When Fe6PtNi in I4/mmm, tetragonal is calculated with EAM (force field), the volume of the unit cell (Z = 2) is 186.5 Å³. When RhTeBr in P42/mmc is calculated with r2SCAN meta-GGA, the volume of the unit cell is 321.7 Å³ and the number of atoms in the cell is 12. When ZrMn3In6 in Pm, monoclinic is calculated with r2SCAN meta-GGA, the volume of the unit cell is 205.8 Å³, the number of atoms in the cell is 10 and the volume per atom is 20.58 Å³. When RbK2TeF in P4/mmm, tetragonal is calculated with GGA-PBEsol, the volume of the unit cell (5 atoms) is 150.1 Å³. We ran r2SCAN meta-GGA on TiPd2Cu in I4/mmm, tetragonal and found that its volume of the unit cell is 112.5 Å³, its number of atoms in the cell is 8 and its volume per atom is 14.07 Å³. We ran r2SCAN meta-GGA on Ti2VMo2 in R-3m, rhombohedral and found that its volume of the unit cell (hexagonal axes) is 231.2 Å³, its number of atoms in the cell is 15 and its volume per atom is 15.41 Å³. When ilmenite-type NaMnCl3 is calculated with GGA-PBEsol, the volume of the unit cell (hexagonal axes, Z = 6) is 681.5 Å³. When SrPdAg4 in F-43m is calculated with r2SCAN meta-GGA, the volume of the unit cell is 482.6 Å³, the number of atoms in the cell is 24 and the volume per atom is 20.11 Å³.